Calculated properties

With r²SCAN, we obtain for CaAu2Ge2 [I4/mmm] a Ge quadrupolar coupling constant CQ (absolute value) of 8.95 MHz and a maximum germanium nuclear quadrupole resonance (NQR) frequency of 1.49 MHz.

Calculations on Cs2PdPt2S4 [#69] with r²SCAN+rVV10 yield a S quadrupolar coupling constant CQ (absolute value) of 5.33 MHz and a maximum sulfur nuclear quadrupole resonance (NQR) frequency of 2.93 MHz.

Calculations on CaCoP2O7 [#2] with r²SCAN+U yield a Co quadrupolar coupling constant CQ (absolute value) of 89.9 MHz and a maximum cobalt nuclear quadrupole resonance (NQR) frequency of 18.7 MHz.

With r²SCAN, we obtain for SrRuRhB2 [#119] a Ru quadrupolar coupling constant CQ (absolute value) of 143 MHz, a maximum ruthenium nuclear quadrupole resonance (NQR) frequency of 42.8 MHz, an electric field gradient (EFG) Vzz at rhodium nuclei of 11.4 ×10²¹ V/m², an asymmetry parameter η of the Rh EFG tensor of 0.00, an electric field gradient (EFG) Vzz at boron nuclei of 1.60 ×10²¹ V/m² and an asymmetry parameter η of the B EFG tensor of 0.23.

Calculations on ZrNbGa6 [#123] with r²SCAN yield a Nb quadrupolar coupling constant CQ (absolute value) of 53.0 MHz and a maximum niobium nuclear quadrupole resonance (NQR) frequency of 8.84 MHz.

Calculations on MgPd2Au6 [#136] with r²SCAN yield a Pd quadrupolar coupling constant CQ (absolute value) of 51.9 MHz and a maximum palladium nuclear quadrupole resonance (NQR) frequency of 15.5 MHz.

With r²SCAN, we obtain for Ca2Pt4ZnSi3 [#115] a Zn quadrupolar coupling constant CQ (absolute value) of 7.28 MHz and a maximum zinc nuclear quadrupole resonance (NQR) frequency of 2.18 MHz.

Calculations on BaNi2S3 [#63] with r²SCAN yield a Ni quadrupolar coupling constant CQ (absolute value) of 16.5 MHz and a maximum nickel nuclear quadrupole resonance (NQR) frequency of 8.29 MHz.

With r²SCAN, we obtain for Au4InGe [#12] a Ge quadrupolar coupling constant CQ (absolute value) of 34.8 MHz and a maximum germanium nuclear quadrupole resonance (NQR) frequency of 5.34 MHz.

With r²SCAN+U+rVV10, we obtain for RbSrVBr6 [#163] a Sr quadrupolar coupling constant CQ (absolute value) of 24.6 MHz, a maximum strontium nuclear quadrupole resonance (NQR) frequency of 4.10 MHz, an electric field gradient (EFG) Vzz at vanadium nuclei of 7.06 ×10²¹ V/m², an asymmetry parameter η of the V EFG tensor of 0.00, a V quadrupolar coupling constant CQ (absolute value) of 8.88 MHz and a maximum vanadium nuclear quadrupole resonance (NQR) frequency of 1.90 MHz.

Calculations on C14H14BrNO5 [#4] with r²SCAN+rVV10 yield a Br quadrupolar coupling constant CQ (absolute value) of 554 MHz and a maximum bromine nuclear quadrupole resonance (NQR) frequency of 277 MHz.

Calculations on Zr5Co2Ga [#140] with r²SCAN yield a Ga quadrupolar coupling constant CQ (absolute value) of 22.2 MHz and a maximum gallium nuclear quadrupole resonance (NQR) frequency of 11.1 MHz.

Calculations on Sr2BiRhO6 [#12] with r²SCAN yield a Bi quadrupolar coupling constant CQ (absolute value) of 11.0 MHz, a maximum bismuth nuclear quadrupole resonance (NQR) frequency of 1.74 MHz, an electric field gradient (EFG) Vzz at rhodium nuclei of 5.61 ×10²¹ V/m² and an asymmetry parameter η of the Rh EFG tensor of 0.90.

With r²SCAN+rVV10, we obtain for CuCrP2S6 [P21/c] a Cr quadrupolar coupling constant CQ (absolute value) of 3.68 MHz and a maximum chromium nuclear quadrupole resonance (NQR) frequency of 2.09 MHz.